DFT results

tantalum disulfide in R-3m, rhombohedral was studied in r2SCAN+D3(BJ), where its cell volume (hexagonal axes, 9 atoms) equals 177.5 Å³. Within DFT-PBE, B2 ScAl is found to have a cell volume V of 38.67 Å³ and a number of formula units Z of 1. Within PET-OMat-S (machine-learned potential), BeZnSeTe in P3m1, trigonal is found to have a unit-cell volume (Z = 1) of 92.71 Å³. Within AM05, RuRh2Pt in I4/mmm is found to have a unit-cell volume of 109.3 Å³ and a number of atoms in the cell of 8.